Task: estimate the r2SCAN+D3(BJ) result for Ca2Ba2IBr7 (Cm).
Answer: ⟨d_NN⟩ (Ba site, 6-fold coordination) 3.218 angstrom

Q: What does r2SCAN meta-GGA give for CdBaH2O2F2 (Pm)?
A: The ⟨d_NN⟩ (Ba site, 6-fold coordination) is 2.629 angstrom.